Computed values

According to r2SCAN, interstitial He (He(i)) in Nb10Ge7 (P-31m, trigonal) has a binding energy of one added He atom of -2.93 eV, a volume that one added He atom takes up of 5.3 Å³ and a change of the cell's net moment with one He atom added of 0.00 μB.
At the r2SCAN level, interstitial He in Nb3V2Ge3 (P63/mcm) shows a binding energy of one added He atom of -2.34 eV, a volume that one added He atom takes up of 4.5 Å³ and a change of the cell's net moment with one He atom added of -0.82 μB.
According to r2SCAN, interstitial He (He(i)) in Zr4Al3Ge (Pmm2, orthorhombic) has a binding energy of one added He atom of -2.25 eV, a volume that one added He atom takes up of 2.9 Å³ and a change of the cell's net moment with one He atom added of 0.00 μB.